Simulation summary

compound & space group & method & remark & result \\
\hline
KOsOCl4 & C2/m & vdW-DF2 & doubtful & magnetic moment per formula unit 0.02 μB \\
IrMn3Ta2 & No. 166 & r²SCAN & - & total magnetic moment 0.00 μB per formula unit \\
MnNd2O4 & No. 69 & HSE06 & another spin order may be lower & net magnetic moment 0.57 μB/formula unit \\
Rh2W & No. 71 & r²SCAN & - & total magnetic moment 0.00 μB/formula unit \\
L10 MnPd & No. 123 & PW91 & - & magnetic moment per formula unit 0.00 μB \\
CoLa2O6Rh & No. 148 & HSE06 & another spin order may be lower & net moment 4.0 μB/formula unit \\
La3Zn4Zr & No. 123 & r²SCAN & - & net moment 0.00 μB per formula unit \\
monoclinic gadolinium sesquioxide & - & HSE06 & other calculations of this phase find no net moment & total spin moment 14.0 μB/formula unit \\
C13H11CoNO6 & No. 2 & r2SCAN+rVV10 & - & total magnetic moment 3.00 μB per formula unit \\
GdNi2Ir3 & P6/mmm & r²SCAN & - & net moment per formula unit 6.86 μB \\
Hf3Ti2In & Cmmm & r²SCAN & - & magnetic moment 0.00 μB/formula unit \\
ReS4Sn & No. 74 & GGA-PBE & - & net magnetic moment 0.33 μB per formula unit \\
B2Co3Ta & No. 194 & r²SCAN & the magnetic order is undecided & magnetic moment 0.59 μB per formula unit \\
Cd6In3Li3Se8Te4 & No. 81 & r2SCAN+rVV10 & - & net moment 0.00 μB per formula unit \\
lead bromide hydroxide (Pb(OH)Br) & No. 160 & r²SCAN & - & total magnetic moment 0.00 μB per formula unit \\
tantalum orthoborate (TaBO4) & No. 88 & HSE06 & - & total magnetic moment per formula unit 0.00 μB \\
BaCs2O4 & No. 70 & r²SCAN & - & total spin moment 0.00 μB per formula unit \\
Cu3O12Ta2Ti2 & No. 201 & r2SCANh & - & magnetic moment 0.00 μB per formula unit \\
Co4FePd & No. 10 & N12 & another spin order may be lower & magnetic moment per formula unit 9.39 μB \\
Re3Se2Te6W & No. 156 & rVV10 & another spin order may be lower & total magnetic moment per formula unit 1.67 μB \\
NpO8P2Ra & No. 15 & r²SCAN & - & total spin moment 0.00 μB/formula unit \\
IrLu5O12Sc & No. 1 & mBEEF & another spin order may be lower & magnetic moment per formula unit 3.00 μB \\
LiSr3Tl & Cmcm & r2SCAN+rVV10 & - & magnetic moment 0.1 μB/formula unit \\
Cd2MgO3 & No. 12 & r²SCAN & - & net moment 0.00 μB/formula unit \\
Ga2GeSb & R3m & r2SCAN+rVV10 & - & total magnetic moment 0.00 μB/formula unit \\
Bi4O11PbTa2Te & No. 26 & r²SCAN & - & magnetic moment per formula unit 0.00 μB \\
GaLi4O4Rb & No. 20 & r²SCAN & - & net magnetic moment 0.00 μB per formula unit \\
AgAs4Ge2In & No. 82 & r²SCAN & - & total spin moment 0.00 μB/formula unit \\
silver(I) dicyanamide (AgC2N3) & No. 63 & optB86b-vdW & - & net magnetic moment per formula unit 0.00 μB \\
CaFe2NSi2 & No. 139 & LDA & another spin order may be lower & magnetic moment per formula unit 2.65 μB \\
BiCrMgO5 & No. 14 & r2SCAN+U & - & net moment 1.00 μB per formula unit \\
Ga5O4Ru & No. 14 & r²SCAN & - & net magnetic moment 0.00 μB/formula unit \\